PBEsol gives L10 PdAu a unit cell volume of 31.77 Å³ and a number of atoms in the cell of 2.

r²SCAN+D3(BJ)-ATM+SOC predicts that orthorhombic Al₂Ir [Pmmm] has a unit-cell volume (6 atoms) of 84.08 Å³.